As measured, CoGa3 (P42/mnm, tetragonal) is found to have a Sommerfeld coefficient of 2.5 mJ/(mol K²). Na0.33V2O5 (β, linear term in insulating oxide, not metallic electrons) was studied experimentally, and its Sommerfeld coefficient equals 9.82 mJ/(mol K²). As measured, Pa is found to have a Sommerfeld coefficient of 5 mJ/(mol K²). As measured, CeSi2 (I41/amd, alpha-ThSi2 type) is found to have a Sommerfeld coefficient of 104.1 mJ/(mol K²).